Simulation summary

γ-ZrH (P4$_{2}$/mmc) by r²SCAN, for the best-conducting or the mean polarisation (remark: above a zero of ε1 at 2.33 eV that is too damped to count) -> lowest plasmon energy ħω_p (highest-conductivity or averaged polarization) 8.12 eV
zinc-blende GaAs, sulfur on the arsenic site next to selenium on the arsenic site (S$_{As}$–Se$_{As}$) by hybrid DFT (HSE06) (remark: the host may rearrange around S_As–Se_As(0)) -> trap level E$_{t}$ − E$_{v}$ (2+/0) 1.18 eV, trap depth E$_{c}$ − E$_{t}$ (2+/0) 0.17 eV
PdNiCuO$_{4}$ (P4$_{1}$22) by DFT (r2SCAN) -> Wulff-averaged surface energy 1.099 J m⁻², Wulff shape flatness 1.02, crystal elongation from the Wulff construction 1, degree of sphericity of the equilibrium crystal habit 0.92, formation energy at a particle size of 5 nm -0.693 eV per atom
InTlCl$_{2}$ (Amm2) by r²SCAN+rVV10 -> mean atoms-in-molecules (AIM) charge on Tl 0.69 e, mean atoms-in-molecules (AIM) charge on In 0.77 e, mean atoms-in-molecules (AIM) charge on Cl -0.73 e
amorphous Al2SiO5 by hybrid DFT (HSE06) (remark: a learned potential made the glass) -> computed tail-to-tail band gap 5.74 eV
IrCo$_{5}$ (C2/m) by DFT (r2SCAN) -> J$_{s}$ 1.78 T, spin polarization at E$_{F}$ -69 %
film of NaCl-type PaAs(100) on B3 BeTe(100) by r²SCAN+rVV10 -> shortest distance across the interface 2.53 Å, dipole-induced potential shift at the interface -1.60 eV
orthorhombic YF$_{3}$, sulfur on the fluorine site (S$_{F}$), 4c site (0.48, 0.25, 0.91) by r²SCAN with HSE06 band edges (remark: further charges may be stable) -> trap level E$_{t}$ − E$_{v}$ (0/−) 5.25 eV, trap depth E$_{c}$ − E$_{t}$ (0/−) 5.00 eV
Ir$_{4}$TiHf$_{3}$ (Imm2), -1.5% equibiaxial strain in (100), other strain components zero by MACE-MPA-0 (machine-learned potential) -> strain energy E$_{s}$ 11.24 meV atom⁻¹, mean biaxial stress (tension positive) -7.367 GPa
Tl2La2Ag4ThTe8 (C2/m), temperature: 300 by hybrid DFT (HSE06) -> κ$_{L}$,c (300 K, BTE, HSE06) 0.27 W/(m·K)
CuPt-ordered Ga2AsP (R3m) by DFT (r2SCAN) (remark: without LO-TO splitting) -> top zone-centre optical mode 356 1/cm
InAgSe2 (P2/m) by DFT (LDA) -> computed band-gap energy 0.00 eV [measured: InAgSe2 (I-42d): band gap = 1.23 eV (approximate value)]
Al$_{10}$Ru$_{2}$Pr (Cmcm) by DFT (r2SCAN) -> ε″ (interband, 3 eV) 21, ε″ (interband, 5 eV) 12
wurtz-stannite CdLi$_{2}$GeO$_{4}$ by r²SCAN shifted to the HSE06 gap -> static refractive index n(0) 1.78, ion-clamped dielectric constant 3.16, real part of the complex refractive index at 589 nm 1.81, long-wavelength refractive-index anisotropy 0.018, birefringence at 589 nm 0.020, Abbe's number 34
Ni$_{5}$Fe (P$\bar{6}$2m) by MEAM (force field) -> polycrystalline shear modulus in the Voigt-Reuss-Hill approximation 82.10 GPa, E$_{Hill}$ 214.0 GPa, elastic stiffness c11 303.9 GPa, elastic stiffness c12 137.7 GPa, elastic stiffness c13 103.9 GPa, elastic stiffness c33 331.7 GPa
Ir<sub>2</sub>BiSbSe<sub>2</sub> (P2<sub>1</sub>, No. 4) by HSEsol -> optical absorption threshold at 10 per micron 1.934 eV, reflectance at 589 nm 48.58 %, real part of the complex refractive index at 589 nm 5.456, 589 nm extinction coefficient 0.874, real part of the complex refractive index at 193 nm 1.725, 193 nm extinction coefficient 2.483
LaNiSn (C2/m) by DFT (r2SCAN) -> V/N 23.4 A^3/atom
SnSSe (C2/m), 2D sheet, 1-layer by rVV10 -> surface ionization potential 6.30 eV
Ga$_{2}$Zn$_{2}$Pt$_{2}$Sc(0001) surface (R$\bar{3}$m), film thickness 20.7 Å by r²SCAN-L -> D(E) averaged from about 0.2 eV below to about 0.2 eV above E$_{F}$ 0.463 states/eV per atom
cubic zirconium nitride (100)/cubic rubidium hexachloroplatinate (100) interface by r²SCAN+rVV10 -> shortest distance across the interface 2.79 Å, dipole-induced potential shift at the interface -2.10 eV
AlGaAg$_{2}$S$_{4}$ (I$\bar{4}$) by PBEsol0 -> computed band-gap energy 3.29 eV
In$_{5}$Ru$_{2}$Zr$_{4}$ (P2/m), Mössbauer signal from 99Ru nuclei by DFT (r2SCAN) -> Ru isomer shift relative to Ru metal 0.01 mm/s, Mössbauer quadrupole coupling of ruthenium 0.69 mm/s, EFG V$_{zz}$ (Ru) 8.86 ×10²¹ V/m², η$_{Q}$(Ru) 0.26
Al$_{3}$Ca$_{3}$P (P2$_{1}$/m) by DFT (r2SCAN) -> ε″ (interband, 3 eV) 12, ε″ (interband, 5 eV) 5.2
Pd$_{2}$AgTe$_{4}$ (P2/m) by r²SCAN+rVV10 -> Ag 4d partial density of states at the Fermi level per eV per Ag atom 0.060, Pd 4d partial density of states at the Fermi level per eV per Pd atom 0.31, Te 5s partial density of states at the Fermi level per eV per Te atom 0.030, Te 5p partial density of states at the Fermi level per eV per Te atom 0.44